Sc₄MgAl₃ [#123] / r2SCAN meta-GGA / elastic constant (C11): 169 GPa / elastic constant (C12): -8.3 GPa / elastic constant (C13): 63.2 GPa / elastic constant (C33): 94.9 GPa / elastic constant (C44): 90.7 GPa / elastic constant (C66): 18.2 GPa